DFT results

Task: estimate the r²SCAN result for NaAlSeS (I212121, No. 24).
Answer: effective hole mass along the crystallographic c axis 1.1 m_0, hole effective mass along the a axis 1.8 m_0 and b-axis hole mass m_h,b 3.5 m_0